DFT results

Q: What does r2SCAN give for CoFe3Nb2 (space group R-3m)?
A: The unit cell volume (hexagonal axes, Z = 3) is 244.8 Å³.

Task: estimate the r2SCAN+rVV10 result for InGe2Se2Br3 (space group R3m).
Answer: unit cell volume (hexagonal axes, Z = 3) 649.9 Å³

Task: estimate the PBEsol result for GeS8Sb2Sc2Sn (space group C222).
Answer: unit cell volume 618.1 Å³, number of formula units Z 2 and volume per atom 22.07 Å³

Task: estimate the PBE result for BaSr2Ti3O9 (space group P-3m1).
Answer: unit cell volume 187.5 Å³ and number of formula units Z 1

Task: estimate the r2SCAN+U result for CaCs5F15Ni4 (space group P6_3/mmc).
Answer: unit cell volume 848.0 Å³, number of formula units Z 2 and volume per atom 16.96 Å³

Q: What does r2SCAN+U give for FeVF4 (space group Cmmm)?
A: The unit cell volume is 148.1 Å³ and the number of atoms in the cell is 12.

Task: estimate the HSE06 result for O6S4Zr5 (space group I4/mmm).
Answer: unit cell volume 390.6 Å³ and number of atoms in the cell 30

Task: estimate the LDA result for TlI (space group Cmcm).
Answer: unit cell volume 284.7 Å³ and number of atoms in the cell 8

Q: What does r2SCAN give for Sc6Se12Te (space group R-3)?
A: The unit cell volume (hexagonal axes) is 1394 Å³, the number of formula units Z is 3 and the volume per atom is 24.46 Å³.

Q: What does PBE+D3(BJ) give for S8TaW3 (space group P-6m2)?
A: The unit cell volume (Z = 1) is 212.6 Å³.

Task: estimate the PBEsol result for In3AlN4 (space group P3m1).
Answer: unit cell volume (8 atoms) 113.6 Å³

Task: estimate the HSE06 result for AuInSb2 (space group Pmm2).
Answer: unit cell volume (Z = 1) 99.52 Å³